GeO2(10-11) (P3121)/HfS3(001) (P21/m) / r2SCAN+rVV10 / shortest distance across: 2.54 Å